DFT results

At the LDA level, SrAgAs (space group P-6m2) shows a cell volume of 70.95 Å³ and a number of formula units Z of 1.
According to GGA-PBE, orthorhombic Cr₈CN₃ (space group C222) has a volume of the conventional unit cell of 233.1 Å³ and a number of formula units Z of 2.
According to r²SCAN, cubic Zn₄RuZr (space group F4̄3m) has a cell volume V (24 atoms) of 346.3 Å³.
According to LDA, tetragonal SrCaO₂ (space group P4/mmm) has a volume of the conventional unit cell of 59.45 Å³ and a number of formula units Z of 1.
According to MACE-MPA-0 (machine-learned potential), Ru2Co4NiPt (space group P2/m) has a cell volume V of 100.1 Å³ and a number of atoms in the cell of 8.
According to GGA-PBEsol, cubic AlRe₃ (space group Pm3̄n) has a unit cell volume (Z = 2) of 115.4 Å³ and a volume per atom of 14.43 Å³.
At the PET-OMat-S (machine-learned potential) level, Ir2RhCu (space group Pmm2) shows a cell volume of 55.23 Å³, a number of atoms in the cell of 4 and a volume per atom of 13.81 Å³.
At the r²SCAN+D3(BJ) level, rhombohedral ScGa₃O₆ (space group R3̄) shows a unit cell volume (hexagonal axes) of 625.3 Å³ and a number of formula units Z of 6.
At the PET-OMAD-S (machine-learned potential) level, monoclinic ScYB₄N₆ (space group Cm) shows a volume of the conventional unit cell (Z = 2) of 194.1 Å³.
At the GGA-PBEsol level, rhombohedral PdPt₂Ca₂Sr₂ (space group R3m) shows a cell volume V (hexagonal axes) of 530.6 Å³ and a number of formula units Z of 3.
At the GGA-PBEsol level, orthorhombic MoYC₂ (space group Pnma) shows a conventional cell volume (Z = 4) of 202.7 Å³.
At the SOGGA11 level, rhombohedral Ni₂Ru₆Sc₃Hf (space group R3m) shows a cell volume V (hexagonal axes, Z = 3) of 573.0 Å³ and a volume per atom of 15.92 Å³.
At the r²SCAN+rVV10 level, trigonal ScCdLiBr₆ (space group P3̄1c) shows a unit-cell volume of 488.2 Å³, a number of atoms in the cell of 18 and a volume per atom of 27.12 Å³.
At the r²SCAN+U+rVV10 level, trigonal MnSrLiBr₆ (space group P312) shows a conventional cell volume of 259.0 Å³, a number of formula units Z of 1 and a volume per atom of 28.78 Å³.
At the r²SCAN level, cubic AlAuRuMn (space group F4̄3m) shows a cell volume (Z = 4) of 233.9 Å³.
According to RPBE, monoclinic AlIn₃N₄ (space group Cm) has a unit cell volume of 241.0 Å³ and a number of atoms in the cell of 16.